PET-MAD-S 1.6 (machine-learned potential) predicts that a (112̄0) slab of BaTiF₆ [R3̄m] (7.4 Å slab) has a surface energy of 0.26 J/m².
optB86b-vdW predicts that Ni3P [I-4] has a net magnetic moment of 0.00 μB per atom.
r2SCAN meta-GGA predicts that Ti₃Ni₃Rh [P6₃/m] has a reflectance (450 nm) of 58 %, a reflectance (550 nm) of 56 %, a reflectance (633 nm) of 57 % and a reflectance (650 nm) of 57 %.
Stillinger-Weber (force field) predicts that Cd₂Hg₂STe₃ [P3m1] (-1% (0001) biaxial strain) has a volume of 31.0 Å³ per atom.